First-principles data

Task: estimate the r²SCAN result for rhombohedral BiCa₂O₆Tm (space group R3, no. 146).
Answer: Bi–O nearest-neighbor distance 2.09 Å, Tm–O nearest-neighbor distance 2.16 Å and Ca–O nearest-neighbor distance 2.32 Å

Task: estimate the PBEsol+DMFT at 600 K with U = 7 eV and a fixed double counting result for tetragonal Co₈NiPd (space group P4/m, no. 83) (u: 7.0, double counting: fixed, bands: pbesol, kelvin: 600).
Answer: relative DMFT spectral weight of the magnetic ions at the poorer gap edge (taken as 0 for no gap or a gap set by a wide band) 0.00 %

Task: estimate the r2SCAN+SOC result for electrons in La2ZnTiO6 (space group P21/c).
Answer: maximum PF/τ at 300 K 10 ×10¹⁰ W/(m K² s), maximum PF/τ at 600 K 14 ×10¹⁰ W/(m K² s) and maximum PF/τ at 900 K 13 ×10¹⁰ W/(m K² s)

Q: What does r²SCAN give for rhombohedral BaIn₃Sr₃ (space group R3̄m, no. 166)?
A: The ε′(633 nm) is -1.5 and the imaginary dielectric function ε_2(633 nm) is 7.7.

Q: What does r2SCAN+rVV10 give for triclinic C₁₀H₇Cl₂NO (space group P1̄, no. 2)?
A: The energy above the convex hull is 309 meV atom⁻¹, the atomization energy per atom is 5.06 eV per atom and the ρ is 1.69 g cm⁻³.

Task: estimate the r2SCAN+rVV10 result for Sr2MnTe3 (space group Pnma).
Answer: cell volume per atom 33 Å³ per atom

Q: What does r2SCAN+rVV10 give for monoclinic Ge₂Se₆Tl₃U (space group C2/m, no. 12)?
A: The average Bader charge of Tl is 0.54 e, the average Bader charge of U is 1.94 e, the average Bader charge of Ge is 0.77 e and the average Bader charge of Se is -0.85 e.

Q: What does r²SCAN give for monoclinic AcB₃Ca₄O₁₀ (space group Cm, no. 8)?
A: The B–O nearest-neighbor distance is 1.37 Å, the Ca–O nearest-neighbor distance is 2.27 Å and the Ac–O nearest-neighbor distance is 2.38 Å.